Calculated properties

Cs3KH4 [Pm-3m]; MS1; harmonic mean of the directional hole effective masses: 0.769 m0
CaBi2ScO6 [R3]; hybrid DFT (HSE06); theoretical smallest direct gap: 1.03 eV; theoretical band gap with SOC: 0.74 eV